First-principles data

When Ge10 Re1 U2 in P4/mmm is calculated with r2SCAN, the crystal density is 9.45 g/cm³, the E_hull (compound itself excluded from the hull) is 149 meV per atom, the cohesive energy of the solid is 4.45 eV atom⁻¹ and the D(EF) is 0.51 per eV per atom.
We ran r2SCAN on Cu1 Rh5 Ti4 in P4/mmm (remark: elastically unstable) and found that its crystal density is 8.92 g/cm³.
When non-crystalline SiO2-P2O5-Al2O3 (14.8 mol% P2O5 and 14.2 mol% Al2O3, balance SiO2) is calculated with r2SCAN+rVV10 (remark: a learned potential made the glass), the volumetric mass density is 2.27 g/cm³.
When arsenic dioxide in P21 is calculated with r2SCAN+rVV10, the crystal density is 4.16 g/cm³, the E_hull (compound itself excluded from the hull) is 53 meV per atom and the cohesive energy of the solid is 4.15 eV atom⁻¹.